Simulation summary

1. Pb2Ru3VNb (R3m): r²SCAN volume of the conventional unit cell (hexagonal axes) 370.0 Å³, number of formula units Z 3
2. ordered Cd0.25Zn0.75S0.75Te0.25 (Pmm2): GGA-PBE volume of the conventional unit cell (8 atoms) 190.3 Å³
3. NiTi2 (Fm-3m): PET-OMat-S (machine-learned potential) volume of the conventional unit cell (Z = 4) 199.7 Å³
4. Sc2Cu17 (P63/mmc): r²SCAN volume of the conventional unit cell (38 atoms) 489.1 Å³
5. InScLa2O6 (P4/mmm): GGA-PBE volume of the conventional unit cell (Z = 1) 140.4 Å³
6. In20Au4CuRh5LiNa (Cm): r²SCAN volume of the conventional unit cell 1355 Å³, number of formula units Z 2
7. BiAuCaSr (P4/nmm): r2SCANh volume of the conventional unit cell (Z = 2) 235.3 Å³
8. CuVTi (Cmmm): GGA-PBEsol volume of the conventional unit cell (Z = 4) 162.0 Å³
9. SnO2 (stannic oxide) (P63/mmc): MS2 volume of the conventional unit cell (Z = 4) 348.6 Å³
10. MoReP2I2 (Pmc21): optB86b-vdW volume of the conventional unit cell 263.4 Å³, number of formula units Z 2
11. CaAlBSnO6 (R3): SevenNet-0 (machine-learned potential) volume of the conventional unit cell (hexagonal axes, Z = 3) 369.0 Å³
12. BaSi2 (barium silicide) (P6/mmm): HSE06 volume of the conventional unit cell 74.45 Å³, number of atoms in the cell 3
13. Ge9SnSi2 (Cm): PET-OMat-S (machine-learned potential) volume of the conventional unit cell 579.0 Å³, number of atoms in the cell 24
14. RhRuLaAs2 (I-4m2): r²SCAN volume of the conventional unit cell 193.2 Å³, number of formula units Z 2
15. Ag3Mg2Li (P-3m1): GGA-PBEsol volume of the conventional unit cell (6 atoms) 101.6 Å³, volume per atom 16.94 Å³
16. GaAl3InBP6 (Cm): MACE-MPA-0 (machine-learned potential) volume of the conventional unit cell 484.5 Å³, number of formula units Z 2, volume per atom 20.19 Å³
17. Y6RuBi2 (P-62m): r2SCAN+rVV10 volume of the conventional unit cell 251.6 Å³, number of formula units Z 1, volume per atom 27.96 Å³
18. Al2Ga3In5Sb10 (Pm): GGA-PBE volume of the conventional unit cell 665.6 Å³, number of formula units Z 1
19. LaTiSbO6 (P312): r²SCAN volume of the conventional unit cell (9 atoms) 122.7 Å³
20. GaFe5Si2 (I4/mmm): PET-OMat-S (machine-learned potential) volume of the conventional unit cell (16 atoms) 175.2 Å³
21. Ni3C (trinickel carbide) (R-3c): PET-OMat-S (machine-learned potential) volume of the conventional unit cell (hexagonal axes) 235.2 Å³, number of formula units Z 6
22. Ba4AsBiO (I4mm): GGA-PBEsol volume of the conventional unit cell (14 atoms) 480.4 Å³, volume per atom 34.31 Å³
23. epsilon-triiron carbide: r²SCAN volume of the conventional unit cell (8 atoms) 81.36 Å³
24. Pd4S (tetrapalladium sulfide) (P-421c): PET-OMat-S (machine-learned potential) volume of the conventional unit cell 151.8 Å³, number of atoms in the cell 10
25. Al3InN2As2 (P3m1): HSE06 volume of the conventional unit cell 138.8 Å³, number of formula units Z 1, volume per atom 17.35 Å³
26. HgBe3S4 (P-43m): SevenNet-0 (machine-learned potential) volume of the conventional unit cell 139.4 Å³, number of atoms in the cell 8
27. GeIBr (P3m1): r2SCAN+rVV10 volume of the conventional unit cell 96.51 Å³, number of atoms in the cell 3, volume per atom 32.17 Å³
28. ScYF6 (P-3m1): GGA-PBE volume of the conventional unit cell 109.6 Å³, number of formula units Z 1, volume per atom 13.70 Å³
29. BaB2O3F2 (P21): r²SCAN volume of the conventional unit cell (16 atoms) 174.9 Å³, volume per atom 10.93 Å³
30. YNi2B2C (I4/mmm): HSE06 volume of the conventional unit cell 127.7 Å³, number of atoms in the cell 12
31. Mo4Pt (R-3m): r²SCAN volume of the conventional unit cell (hexagonal axes, 15 atoms) 234.2 Å³
32. Rh2BaGeP (I4mm): GGA-PBEsol volume of the conventional unit cell 201.2 Å³, number of atoms in the cell 10